According to DFT-r2SCAN, tetragonal Y-Fe-Pd compound Y₃FePd₁₂ (space group P4/mmm, tetragonal) has a Vzz at the Fe nucleus of -1.59 ×10²¹ V/m² and an asymmetry parameter of the electric field gradient at Fe of 0.00.
At the DFT-r2SCAN level, rhombohedral Sc-Ru-Cu compound Sc₂Ru₃Cu (space group R3̄m, rhombohedral) shows a Vzz at the Sc nucleus of -0.99 ×10²¹ V/m², an asymmetry parameter of the electric field gradient at Sc of 0.00, an absolute value of eQV_zz/h at the scandium nucleus of 5.29 MHz, a position of the highest-frequency peak in the scandium NQR spectrum of 1.13 MHz, a Vzz at the Ru nucleus of 3.72 ×10²¹ V/m² and an asymmetry parameter of the electric field gradient at Ru of 0.50.